Simulation summary

CsCl-type VRu | r2SCAN | volume of the conventional unit cell (Z = 1) 26.92 Å³
Mn3 Pt1 [Pm-3m, No. 221] | LAK (remark: not the ground state; doubtful) | unit cell volume 64.21 Å³ | number of atoms in the cell 4
Be4Te3Se [I-42m] | r2SCAN+rVV10 | cell volume V 335.8 Å³ | number of atoms in the cell 16
Al1 As3 Ga3 Sb1 [P3m1, No. 156] | PET-OMat-S (machine-learned potential) | unit cell volume 203.4 Å³ | number of formula units Z 1
Al2 As1 Ga2 In2 Sb5 [Pm, No. 6] | PBEsol | cell volume (Z = 1) 356.3 Å³
Pd1 Pt1 [Pmmn, No. 59] | LDA | cell volume 57.63 Å³ | number of formula units Z 2
Ca3Ag [P-6m2] | HSE06 | volume of the unit cell 148.7 Å³ | number of atoms in the cell 4
Bi1 In2 Sb1 [P2₁/m, No. 11] | PBEsol | unit cell volume (Z = 2) 227.5 Å³ | volume per atom 28.44 Å³
I1 Sc1 Te1 [Pmmn, No. 59] | rev-vdW-DF2 | unit cell volume 199.4 Å³ | number of formula units Z 2
Ga2AlAsSb2 [Imm2] | PET-MAD-S 1.6+D3(BJ) (machine-learned potential) | volume of the unit cell 317.5 Å³ | number of formula units Z 2 | volume per atom 26.46 Å³
Ba10LaMg [I4/mmm] | PBEsol | conventional cell volume 1246 Å³ | number of atoms in the cell 24
C [Fd-3m] | LDA | unit cell volume 44.06 Å³ | number of atoms in the cell 8
C1 N2 Ru1 Ta2 [Pm, No. 6] | vdW-DF | volume of the unit cell 72.71 Å³ | number of atoms in the cell 6 | volume per atom 12.12 Å³
Ba1 Fe2 Se3 [Pnma, No. 62] | vdW-DF2 | unit-cell volume (24 atoms) 665.0 Å³ | volume per atom 27.71 Å³
Cu4 Eu1 P3 [P4/mmm, No. 123] | LDA+U | unit cell volume 114.2 Å³ | number of formula units Z 1
Hf3 O8 Sn1 [C2/m, No. 12] | SevenNet-0 (machine-learned potential) | conventional cell volume (24 atoms) 304.9 Å³
AgPdMoO5 [C2/c] | r2SCAN | unit cell volume 493.1 Å³ | number of formula units Z 4
Sc6Ru5 [Immm] | BEEF-vdW | cell volume (22 atoms) 397.1 Å³ | volume per atom 18.05 Å³
Ba1 S6 V3 [P-31m, No. 162] | r2SCAN | unit cell volume 233.1 Å³ | number of formula units Z 1
In1 Sc2 Zn5 [Amm2, No. 38] | MACE-MPA-0 (machine-learned potential) | unit cell volume (Z = 2) 282.0 Å³ | volume per atom 17.63 Å³
Cs1 Cu3 Te2 [P-3m1, No. 164] | r2SCAN | unit cell volume 205.5 Å³ | number of atoms in the cell 6 | volume per atom 34.25 Å³
V4Mo2MnFe [Pmm2] | r2SCAN | cell volume (8 atoms) 103.8 Å³
Bi1 Hf1 K1 O6 Sr1 [F-43m, No. 216] | vdW-DF-cx | unit-cell volume 577.3 Å³ | number of atoms in the cell 40
Cd1 S1 Sn1 Te1 [R3m, No. 160] | PET-OMat-S (machine-learned potential) | cell volume V (hexagonal axes, Z = 12) 1297 Å³ | volume per atom 27.02 Å³
VFeIrPt [Pmmm] | r2SCAN | unit cell volume 55.00 Å³ | number of formula units Z 1
ordered W₀.₇₅Mo₀.₂₅ [P2/m, No. 10] | PBE | unit cell volume 64.12 Å³ | number of atoms in the cell 4
ordered Hf₀.₅Zr₀.₅SnTe₄ [I-4m2, No. 119] | PBEsol | volume of the unit cell 820.0 Å³ | number of atoms in the cell 24
AlSb [F-43m] | PBEsol (remark: doubtful) | cell volume (8 atoms) 233.2 Å³
ZrSi2O6 [C2/c] | r2SCAN | cell volume V (36 atoms) 462.2 Å³
Fe3 Na2 O6 Pd1 [R-3m, No. 166] | PBE+U | unit cell volume (hexagonal axes, Z = 3) 536.4 Å³
B1 Ba1 F1 O3 Zn1 [P-6, No. 174] | r2SCAN+rVV10 | cell volume 94.01 Å³ | number of atoms in the cell 7
Br1 I1 Mn2 O1 [I4mm, No. 107] | r2SCAN | cell volume 240.3 Å³ | number of atoms in the cell 10 | volume per atom 24.03 Å³